compound; symmetry; method; result
tetragonal La3In; No. 139; r²SCAN; "ε2 at 0.5 eV excluding the intraband (Drude) term 69; ε2 at 0.75 eV excluding the intraband (Drude) term 52; ε2 at 1 eV excluding the intraband (Drude) term 44; ε2 at 1.25 eV excluding the intraband (Drude) term 40; ε2 at 1.5 eV excluding the intraband (Drude) term 40; ε2 at 2 eV excluding the intraband (Drude) term 22"
monoclinic Sr2PdCu2; No. 15; r²SCAN; "ε2 at 3 eV excluding the intraband (Drude) term 8.3; ε2 at 5 eV excluding the intraband (Drude) term 4.1"
orthorhombic Y3Ir2Ga9; No. 71; r²SCAN; "ε2 at 0.5 eV excluding the intraband (Drude) term 31; ε2 at 0.75 eV excluding the intraband (Drude) term 26; ε2 at 1 eV excluding the intraband (Drude) term 24; ε2 at 1.25 eV excluding the intraband (Drude) term 30; ε2 at 1.5 eV excluding the intraband (Drude) term 32; ε2 at 2 eV excluding the intraband (Drude) term 31"
YMn7O12; Im-3; r²SCAN+U; "ε2 at 0.5 eV excluding the intraband (Drude) term 19; ε2 at 0.75 eV excluding the intraband (Drude) term 14; ε2 at 1 eV excluding the intraband (Drude) term 11; ε2 at 1.25 eV excluding the intraband (Drude) term 5.4; ε2 at 1.5 eV excluding the intraband (Drude) term 3.4; ε2 at 2 eV excluding the intraband (Drude) term 0.97"
SrMgZn2; Pnma; r²SCAN; "ε2 at 3 eV excluding the intraband (Drude) term 6.3; ε2 at 5 eV excluding the intraband (Drude) term 3.1"
SrLaPd4In2; P-6m2; r²SCAN; "ε2 at 0.5 eV excluding the intraband (Drude) term 90; ε2 at 0.75 eV excluding the intraband (Drude) term 32; ε2 at 1 eV excluding the intraband (Drude) term 13; ε2 at 1.25 eV excluding the intraband (Drude) term 9.9; ε2 at 1.5 eV excluding the intraband (Drude) term 8.7; ε2 at 2 eV excluding the intraband (Drude) term 8.8"
orthorhombic Zr5Rh2Al4; No. 55; r²SCAN; "ε2 at 3 eV excluding the intraband (Drude) term 15; ε2 at 5 eV excluding the intraband (Drude) term 9.3"
hexagonal Hf3Pd2Zn3; No. 189; r²SCAN; "ε2 at 0.5 eV excluding the intraband (Drude) term 64; ε2 at 0.75 eV excluding the intraband (Drude) term 43; ε2 at 1 eV excluding the intraband (Drude) term 30; ε2 at 1.25 eV excluding the intraband (Drude) term 32; ε2 at 1.5 eV excluding the intraband (Drude) term 31; ε2 at 2 eV excluding the intraband (Drude) term 20"
cubic Ba4Si23; No. 223; r²SCAN; "ε2 at 0.5 eV excluding the intraband (Drude) term 69; ε2 at 0.75 eV excluding the intraband (Drude) term 30; ε2 at 1 eV excluding the intraband (Drude) term 26; ε2 at 1.25 eV excluding the intraband (Drude) term 14; ε2 at 1.5 eV excluding the intraband (Drude) term 8.2; ε2 at 2 eV excluding the intraband (Drude) term 5.4"
MgWRh2; P4/mmm; r²SCAN; "ε2 at 3 eV excluding the intraband (Drude) term 17; ε2 at 5 eV excluding the intraband (Drude) term 11"
tetragonal TiNbSi2Sb2; No. 99; r²SCAN; "ε2 at 0.5 eV excluding the intraband (Drude) term 29; ε2 at 0.75 eV excluding the intraband (Drude) term 16; ε2 at 1 eV excluding the intraband (Drude) term 18; ε2 at 1.25 eV excluding the intraband (Drude) term 14; ε2 at 1.5 eV excluding the intraband (Drude) term 16; ε2 at 2 eV excluding the intraband (Drude) term 18"
K3Hg4; Immm; r²SCAN; "ε2 at 3 eV excluding the intraband (Drude) term 5.3; ε2 at 5 eV excluding the intraband (Drude) term 2.5"